Calculated properties

* Cl8Pb2SnSr [Pmmm]: r²SCAN+rVV10 shortest Sn–Cl distance 2.98 angstrom, shortest Pb–Cl distance 3.00 angstrom, shortest Sr–Cl distance 3.00 angstrom